Calculated properties

With r²SCAN, we obtain for Na2LiPO4 (space group #33) a total magnetic moment of 0.00 μB per formula unit.